First-principles data

Formula  Space group  Theory  Result
Mn₂Pd₃Ni₃  Pmmm, #47  DFT (r2SCAN)  unit cell volume (8 atoms) 104.8 Å³
KRuHgAs  P4/nmm, #129  DFT (r2SCAN)  unit cell volume (8 atoms) 209.1 Å³
Pd  Fm-3m  DFT-PBE  conventional cell volume 61.57 Å³; number of atoms in the cell 4
NaBiOTe  P4/nmm  MACE-MPA-0 (machine-learned potential)  unit cell volume 185.4 Å³; number of atoms in the cell 8
CuNb3O8  P21/c  AM05  conventional cell volume (48 atoms) 552.0 Å³
AlGaAs₂  Pmn2₁, #31  DFT-PBE  unit cell volume (8 atoms) 192.5 Å³
B2 CoFe  Pm-3m  DFT-PBE  conventional cell volume 23.17 Å³; number of formula units Z 1
cubic inverse perovskite Ca₃GeO  -  hybrid DFT (HSE06)  cell volume 104.9 Å³; number of atoms in the cell 5
SbAlPAs  I4₁md, #109  DFT (r2SCAN)  conventional cell volume 325.4 Å³; number of atoms in the cell 16; volume per atom 20.34 Å³
Ni₂CoAl₅  Imm2, #44  BEEF-vdW  conventional cell volume (Z = 2) 208.5 Å³
AlNbCl₈  C2/c, #15  r²SCAN+rVV10  cell volume V 967.6 Å³; number of formula units Z 4
AgPd₅Al₉  R3, #146  EAM (force field)  unit cell volume (hexagonal axes) 808.8 Å³; number of formula units Z 3; volume per atom 17.97 Å³
Nb₄FeSi  P4/mcc, #124  DFT (r2SCAN)  unit cell volume 194.2 Å³; number of atoms in the cell 12
InGa₅B₂Sb₈  R3m, #160  hybrid DFT (HSE06)  volume of the conventional unit cell (hexagonal axes) 1287 Å³; number of formula units Z 3; volume per atom 26.81 Å³
LaMgIr2Si  P4/nmm  DFT-PBE  unit cell volume 196.5 Å³; number of formula units Z 2
Ac₂ZnPtO₆  P2₁/c, #14  DFT (r2SCAN)  unit cell volume (20 atoms) 262.8 Å³; volume per atom 13.14 Å³
MnFe₂Co₄Pd₂  P3m1, #156  PET-OMat-S (machine-learned potential)  conventional cell volume (9 atoms) 111.8 Å³
Ca₂Ga(CN₂)₂N  P2₁/m, #11  DFT (r2SCAN)  unit cell volume 1111 Å³; number of formula units Z 8; volume per atom 13.89 Å³
ZrTiN₂  P4/mmm, #123  DFT-PBEsol  volume of the conventional unit cell 42.76 Å³; number of formula units Z 1; volume per atom 10.69 Å³
Mg₂Al₂SbN₅  P2₁, #4  DFT (r2SCAN)  cell volume 241.6 Å³; number of atoms in the cell 20
TiMoGe₂Si₂  Amm2, #38  hybrid DFT (HSE06)  unit cell volume (Z = 2) 172.7 Å³
Nb2PH2  P-3m1  DFT (r2SCAN)  volume of the unit cell (5 atoms) 57.15 Å³
Y₄CNS₂  P2/m, #10  vdW-DF  cell volume 151.8 Å³; number of atoms in the cell 8
NiFe  P6̄m2, #187  DFT (r2SCAN)  unit cell volume (2 atoms) 22.23 Å³